Simulation summary

Crystal	Functional	Remark	Result
non-crystalline Si–O (91 at.% Si and 9 at.% O, mass density 2.122 g cm⁻³)	r2SCAN+rVV10	a learned potential made the glass	harmonic heat capacity (100 K) 0.309 J/(g K); harmonic heat capacity (150 K) 0.480 J/(g K); harmonic heat capacity (200 K) 0.601 J/(g K); harmonic heat capacity (250 K) 0.683 J/(g K); harmonic heat capacity (300 K) 0.739 J/(g K); harmonic heat capacity (400 K) 0.807 J/(g K)
non-crystalline TaSiOx (Ta:Si = 82:18)	r2SCAN+rVV10	a learned potential made the glass	harmonic heat capacity (500 K) 0.381 J/(g K); harmonic heat capacity (600 K) 0.397 J/(g K)
non-crystalline Si-B-O-N (cation ratio Si:B = 92:8, N/(N+O) = 0.6)	r2SCAN+rVV10	a learned potential made the glass	harmonic heat capacity (500 K) 0.976 J/(g K); harmonic heat capacity (600 K) 1.05 J/(g K)
non-crystalline Ge–As–Te–Se (46 at.% Ge, 17 at.% As, 24 at.% Te and 13 at.% Se)	r2SCAN+rVV10	a learned potential made the glass	harmonic heat capacity (100 K) 0.205 J/(g K); harmonic heat capacity (150 K) 0.242 J/(g K); harmonic heat capacity (200 K) 0.260 J/(g K); harmonic heat capacity (250 K) 0.269 J/(g K); harmonic heat capacity (300 K) 0.274 J/(g K); harmonic heat capacity (400 K) 0.279 J/(g K)
non-crystalline SiBAlCaOx (Si:B:Al:Ca = 67:19:8:6)	r2SCAN+rVV10	a learned potential made the glass	harmonic heat capacity (500 K) 0.999 J/(g K); harmonic heat capacity (600 K) 1.07 J/(g K)
non-crystalline SiCaAlOx (Si:Ca:Al = 36:35:29)	r2SCAN+rVV10	a learned potential made the glass	harmonic heat capacity (500 K) 0.930 J/(g K); harmonic heat capacity (600 K) 0.977 J/(g K)
a-Fe–Co–B (58 at.% Fe, 7 at.% Co and 35 at.% B)	r²SCAN	a learned potential made the glass	harmonic heat capacity (500 K) 0.569 J/(g K); harmonic heat capacity (600 K) 0.583 J/(g K)
non-crystalline TaSiAlOx (Ta:Si:Al = 69:23:8)	r2SCAN+rVV10	a learned potential made the glass	harmonic heat capacity (500 K) 0.413 J/(g K); harmonic heat capacity (600 K) 0.431 J/(g K)
a-Co–Ta–Fe–Zr (72 at.% Co, 11 at.% Ta, 10 at.% Fe and 7 at.% Zr)	r²SCAN	a learned potential made the glass; some cells are partly ordered	harmonic heat capacity (500 K) 0.326 J/(g K); harmonic heat capacity (600 K) 0.329 J/(g K)
non-crystalline InSnGeOx (In:Sn:Ge = 70:25:5)	r2SCAN+rVV10	a learned potential made the glass	harmonic heat capacity (100 K) 0.165 J/(g K); harmonic heat capacity (150 K) 0.238 J/(g K); harmonic heat capacity (200 K) 0.295 J/(g K); harmonic heat capacity (250 K) 0.337 J/(g K); harmonic heat capacity (300 K) 0.367 J/(g K); harmonic heat capacity (400 K) 0.405 J/(g K)
a-Fe–Y–Co–B (76 at.% Fe, 10 at.% Y, 8 at.% Co and 6 at.% B)	r²SCAN	a learned potential made the glass	harmonic heat capacity (500 K) 0.425 J/(g K); harmonic heat capacity (600 K) 0.430 J/(g K)
non-crystalline HfLaSiOx (Hf:La:Si = 74:17:9)	r2SCAN+rVV10	a learned potential made the glass	harmonic heat capacity (500 K) 0.342 J/(g K); harmonic heat capacity (600 K) 0.353 J/(g K)
non-crystalline LaSiAlOx (La:Si:Al = 53:26:21)	r2SCAN+rVV10	a learned potential made the glass	harmonic heat capacity (100 K) 0.192 J/(g K); harmonic heat capacity (150 K) 0.276 J/(g K); harmonic heat capacity (200 K) 0.339 J/(g K); harmonic heat capacity (250 K) 0.388 J/(g K); harmonic heat capacity (300 K) 0.425 J/(g K); harmonic heat capacity (400 K) 0.476 J/(g K)
non-crystalline Sb–Se (41 at.% Sb and 59 at.% Se)	r2SCAN+rVV10	a learned potential made the glass	harmonic heat capacity (500 K) 0.255 J/(g K); harmonic heat capacity (600 K) 0.256 J/(g K)
non-crystalline PTeSe (atomic ratio P:Te:Se = 10:30:60)	r2SCAN+rVV10	a learned potential made the glass	harmonic heat capacity (500 K) 0.276 J/(g K); harmonic heat capacity (600 K) 0.277 J/(g K)
amorphous Fe51Ni34B15	r²SCAN	a learned potential made the glass	harmonic heat capacity (100 K) 0.238 J/(g K); harmonic heat capacity (150 K) 0.332 J/(g K); harmonic heat capacity (200 K) 0.385 J/(g K); harmonic heat capacity (250 K) 0.417 J/(g K); harmonic heat capacity (300 K) 0.438 J/(g K); harmonic heat capacity (400 K) 0.461 J/(g K)
non-crystalline SnGeWAlOx (Sn:Ge:W:Al = 50:28:17:5)	r2SCAN+rVV10	a learned potential made the glass	harmonic heat capacity (100 K) 0.167 J/(g K); harmonic heat capacity (150 K) 0.246 J/(g K); harmonic heat capacity (200 K) 0.306 J/(g K); harmonic heat capacity (250 K) 0.353 J/(g K); harmonic heat capacity (300 K) 0.389 J/(g K); harmonic heat capacity (400 K) 0.437 J/(g K)
non-crystalline SiKOx (Si:K = 71:29)	r2SCAN+rVV10	a learned potential made the glass	harmonic heat capacity (500 K) 0.922 J/(g K); harmonic heat capacity (600 K) 0.974 J/(g K)
non-crystalline Ge–As–Se (36 at.% Ge, 20 at.% As and 44 at.% Se)	r2SCAN+rVV10	a learned potential made the glass	harmonic heat capacity (500 K) 0.322 J/(g K); harmonic heat capacity (600 K) 0.324 J/(g K)
non-crystalline ZnWGeOx (Zn:W:Ge = 67:20:13)	r2SCAN+rVV10	a learned potential made the glass	harmonic heat capacity (500 K) 0.491 J/(g K); harmonic heat capacity (600 K) 0.507 J/(g K)
amorphous Ge28Se49S23	r2SCAN+rVV10	a learned potential made the glass	harmonic heat capacity (500 K) 0.364 J/(g K); harmonic heat capacity (600 K) 0.368 J/(g K)
non-crystalline AlTiOx (Al:Ti = 60:40)	r2SCAN+rVV10	a learned potential made the glass	harmonic heat capacity (500 K) 0.916 J/(g K); harmonic heat capacity (600 K) 0.959 J/(g K)
a-Fe–Mo–B (64 at.% Fe, 13 at.% Mo and 23 at.% B)	r²SCAN	a learned potential made the glass	harmonic heat capacity (500 K) 0.460 J/(g K); harmonic heat capacity (600 K) 0.468 J/(g K)
non-crystalline SiMgOx (Si:Mg = 95:5)	r2SCAN+rVV10	a learned potential made the glass	harmonic heat capacity (100 K) 0.262 J/(g K); harmonic heat capacity (150 K) 0.414 J/(g K); harmonic heat capacity (200 K) 0.541 J/(g K); harmonic heat capacity (250 K) 0.648 J/(g K); harmonic heat capacity (300 K) 0.739 J/(g K); harmonic heat capacity (400 K) 0.878 J/(g K)
non-crystalline Si0.71B0.29:H (38 at.% H, mass density 1.761 g cm⁻³)	r2SCAN+rVV10	a learned potential made the glass; the alloy has partly unmixed	harmonic heat capacity (500 K) 1.24 J/(g K); harmonic heat capacity (600 K) 1.32 J/(g K)
non-crystalline As–Te–Se (45 at.% As, 29 at.% Te and 26 at.% Se)	r2SCAN+rVV10	a learned potential made the glass	harmonic heat capacity (100 K) 0.203 J/(g K); harmonic heat capacity (150 K) 0.235 J/(g K); harmonic heat capacity (200 K) 0.250 J/(g K); harmonic heat capacity (250 K) 0.258 J/(g K); harmonic heat capacity (300 K) 0.262 J/(g K); harmonic heat capacity (400 K) 0.267 J/(g K)
a-Cu–Zr–Si (70 at.% Cu, 18 at.% Zr and 12 at.% Si)	r²SCAN	a learned potential made the glass	harmonic heat capacity (500 K) 0.379 J/(g K); harmonic heat capacity (600 K) 0.381 J/(g K)
non-crystalline AlHfOx (Al:Hf = 59:41)	r2SCAN+rVV10	a learned potential made the glass	harmonic heat capacity (500 K) 0.499 J/(g K); harmonic heat capacity (600 K) 0.521 J/(g K)
non-crystalline SnHfInOx (Sn:Hf:In = 80:15:5)	r2SCAN+rVV10	a learned potential made the glass	harmonic heat capacity (500 K) 0.415 J/(g K); harmonic heat capacity (600 K) 0.429 J/(g K)
non-crystalline Sb–Te–Se (30 at.% Sb, 24 at.% Te and 46 at.% Se)	r2SCAN+rVV10	a learned potential made the glass	harmonic heat capacity (100 K) 0.192 J/(g K); harmonic heat capacity (150 K) 0.216 J/(g K); harmonic heat capacity (200 K) 0.226 J/(g K); harmonic heat capacity (250 K) 0.231 J/(g K); harmonic heat capacity (300 K) 0.234 J/(g K); harmonic heat capacity (400 K) 0.237 J/(g K)
non-crystalline Si0.652B0.12N0.228:H (8 at.% H, mass density 2.279 g cm⁻³)	r2SCAN+rVV10	a learned potential made the glass; the alloy has partly unmixed	harmonic heat capacity (100 K) 0.270 J/(g K); harmonic heat capacity (150 K) 0.442 J/(g K); harmonic heat capacity (200 K) 0.581 J/(g K); harmonic heat capacity (250 K) 0.689 J/(g K); harmonic heat capacity (300 K) 0.773 J/(g K); harmonic heat capacity (400 K) 0.890 J/(g K)
non-crystalline ZrZnOx (Zr:Zn = 63:37)	r2SCAN+rVV10	a learned potential made the glass	harmonic heat capacity (100 K) 0.195 J/(g K); harmonic heat capacity (150 K) 0.298 J/(g K); harmonic heat capacity (200 K) 0.376 J/(g K); harmonic heat capacity (250 K) 0.432 J/(g K); harmonic heat capacity (300 K) 0.472 J/(g K); harmonic heat capacity (400 K) 0.522 J/(g K)